YAl7N8 (space group Cm), Y vacancy, in the growth that favours it most; r2SCAN with HSE06 band edges; defect formation enthalpy with the Fermi energy at midgap: 4.50 eV
CaF2 (space group Pnma), F vacancy, site 4c at 0.48 0.25 0.84, in the growth that favours it most; r2SCAN with HSE06 band edges; defect formation enthalpy with the Fermi energy at midgap: -1.68 eV
Ba2InTaO6 (space group Fm-3m), Ba vacancy, in the growth that favours it most; r2SCAN with HSE06 band edges (remark: further charges may be stable); defect formation enthalpy with the Fermi energy at midgap: -0.34 eV
Li3SmSb2 (space group P-3m1), Mg on Li's site, site 2d at 1/3 2/3 0.15, in the growth that favours it most; r2SCAN with HSE06 band edges; defect formation enthalpy with the Fermi energy at midgap: 0.18 eV
LaAs2 (space group #14), phosphorus substituting for arsenic (P(As)), 4e position (0.46, 0.15, 0.67), grown under conditions most conducive to this defect; r2SCAN+rVV10 with HSE06 band edges; defect formation enthalpy with the Fermi energy at midgap: 0.09 eV
MgGeTe2 (space group #166), hydrogen interstitial (H(i)), growth conditions giving the lowest defect formation energy; r2SCAN+rVV10 with HSE06 band edges; defect formation enthalpy with the Fermi energy at midgap: 1.83 eV
Rb3Tl2I5 (space group #12), fluorine substituting for iodine (F(I)), Wyckoff position 4i (0.2, 0, 0.31), at the chemical potential limit that most favours the defect; r2SCAN+rVV10 with HSE06 band edges (remark: further charges may be stable); defect formation enthalpy with the Fermi energy at midgap: 0.71 eV
AgInP2Se6 (space group #163), hydrogen interstitial (H(i)), growth conditions giving the lowest defect formation energy; r2SCAN+rVV10 with HSE06 band edges; defect formation enthalpy with the Fermi energy at midgap: 1.40 eV
BaMg2Sb2 (space group #164), nickel substituting for magnesium (Ni(Mg)), growth conditions giving the lowest defect formation energy; r2SCAN+rVV10 with HSE06 band edges; defect formation enthalpy with the Fermi energy at midgap: 1.44 eV
CdZnTe2 (space group #8), antisite tellurium on the cadmium sublattice (Te(Cd)), 2a site, fractional coordinates 0.24, 0, 0.74, growth limit where the defect forms most readily; r2SCAN+rVV10 with HSE06 band edges (remark: further charges may be stable); defect formation enthalpy with the Fermi energy at midgap: 1.32 eV
wurtzite BeO (space group #186), sulfur substituting for oxygen (S(O)), growth conditions giving the lowest defect formation energy; r2SCAN with HSE06 band edges (remark: further charges may be stable); defect formation enthalpy with the Fermi energy at midgap: 3.21 eV
Cu2GaAlO4 (space group P-3m1), N on O's site, site 2d at 1/3 2/3 0.09, in the growth that favours it most; r2SCAN with HSE06 band edges (remark: further charges may be stable); defect formation enthalpy with the Fermi energy at midgap: 2.94 eV
MgP2O6 (space group #15), fluorine substituting for oxygen (F(O)), 8f site at (0.03, 0.38, 0.4), most favorable growth conditions for the defect; r2SCAN with HSE06 band edges; defect formation enthalpy with the Fermi energy at midgap: 1.09 eV
6H-ZnS (space group #186), nitrogen substituting for sulfur (N(S)), 2b site (1/3, 2/3, 0.29), under the growth conditions most favorable for the defect; r2SCAN with HSE06 band edges (remark: further charges may be stable); defect formation enthalpy with the Fermi energy at midgap: 1.46 eV
wurtz-kesterite Cu2ZnSiS4, fluorine substituting for sulfur (F(S)), 2a site, fractional coordinates 0.62, 0.14, 0.99, growth limit where the defect forms most readily; r2SCAN with HSE06 band edges; defect formation enthalpy with the Fermi energy at midgap: 1.88 eV
SrSiO3 (space group P-1), Si vacancy, site 2i at 0.38 0.66 0.71, in the growth that favours it most; r2SCAN with HSE06 band edges (remark: further charges may be stable); defect formation enthalpy with the Fermi energy at midgap: 3.71 eV
Li2B6O9F2 (space group #9), fluorine self-interstitial (F(i)), growth conditions giving the lowest defect formation energy; r2SCAN with HSE06 band edges; defect formation enthalpy with the Fermi energy at midgap: 0.33 eV
ScWN3 (space group #161), oxygen substituting for nitrogen (O(N)), in equilibrium with the competing phases the host would decompose into; r2SCAN with HSE06 band edges; defect formation enthalpy with the Fermi energy at midgap: -0.44 eV
Cu2GeS3 (space group #44), antisite germanium on the copper sublattice (Ge(Cu)), growth conditions giving the lowest defect formation energy; r2SCAN with HSE06 band edges (remark: further charges may be stable); defect formation enthalpy with the Fermi energy at midgap: 1.60 eV
CdZnS2 (space group #26), cadmium self-interstitial (Cd(i)), growth conditions giving the lowest defect formation energy; r2SCAN with HSE06 band edges (remark: further charges may be stable); defect formation enthalpy with the Fermi energy at midgap: 1.58 eV
TmMoO4F (space group #12), sulfur substituting for fluorine (S(F)), growth conditions giving the lowest defect formation energy; r2SCAN with HSE06 band edges (remark: further charges may be stable); defect formation enthalpy with the Fermi energy at midgap: 1.47 eV
ZrGeTe4 (space group #36), germanium vacancy (V(Ge)), growth conditions giving the lowest defect formation energy; r2SCAN+rVV10 with HSE06 band edges; defect formation enthalpy with the Fermi energy at midgap: 1.19 eV
anorpiment (As2S3), oxygen substituting for sulfur (O(S)), Wyckoff position 2i (0.24, 0.38, 0.25), at the chemical potential limit that most favours the defect; r2SCAN+rVV10 with HSE06 band edges; defect formation enthalpy with the Fermi energy at midgap: 0.29 eV
KCu3Te2 (space group #12), potassium vacancy (V(K)), growth conditions giving the lowest defect formation energy; r2SCAN with HSE06 band edges; defect formation enthalpy with the Fermi energy at midgap: -0.61 eV